First-principles data

Q: What does PBEsol give for monoclinic Cd2K2STeSe [Cm, monoclinic] (-1.5% biaxial strain parallel to (001))?
A: The mean electron mass is 0.19 electron masses.

Task: estimate the r2SCAN+rVV10 result for the VP(10-10) (P6_3/mmc)/Sr2NBr(10-11) (R-3m) interface.
Answer: shortest distance across 2.72 Å and interface dipole 1.64 eV

Task: estimate the r2SCAN+rVV10 result for the (001) monoclinic Pt3Te22 surface [Cm, monoclinic].
Answer: surface energy 0.22 J/m²

Task: estimate the r²SCAN result for monoclinic Pd3Ca2As2 [C2/m, monoclinic].
Answer: quadrupole coupling size (As) 78.3 MHz and highest NQR line (As) 40.1 MHz